Simulation summary

r2SCAN predicts that ZrAgZn (P6_3/mmc) has a conventional cell volume (Z = 2) of 105.8 Å³ and a volume per atom of 17.64 Å³.
PBEsol gives NiCu3 (Pmmm) a unit cell volume of 44.09 Å³ and a number of atoms in the cell of 4.
PBEsol predicts that Nb3Te4 (P6_3/m) has a unit cell volume of 353.4 Å³ and a number of atoms in the cell of 14.
r2SCAN predicts that Ba3As14 (P2_1/c) has a cell volume V of 986.0 Å³ and a number of formula units Z of 2.
r²SCAN+rVV10 gives Pt2Te3S (P-3m1) a unit cell volume of 279.4 Å³, a number of formula units Z of 2 and a volume per atom of 23.28 Å³.
rev-vdW-DF2 gives HfSSe (P-3m1) a unit-cell volume (6 atoms) of 140.2 Å³.
HSE06+D3 predicts that BaSi2O5 (Pnma) has a volume of the unit cell (32 atoms) of 469.1 Å³.
HSE06 predicts that ZrIrCoAl (F-43m) has a volume of the unit cell (Z = 4) of 243.2 Å³ and a volume per atom of 15.20 Å³.
PBEsol gives monoclinic In2Ge2O7 a conventional cell volume of 287.7 Å³ and a number of atoms in the cell of 22.
HISS predicts that Ca3Cd (Pm-3m) has a unit cell volume (Z = 1) of 142.8 Å³.
r2SCAN predicts that RbBiO2 (C2/c) has a volume of the conventional unit cell (16 atoms) of 341.9 Å³.
LDA gives ZnSiN2 (R-3m) a volume of the conventional unit cell (hexagonal axes) of 99.87 Å³, a number of atoms in the cell of 12 and a volume per atom of 8.322 Å³.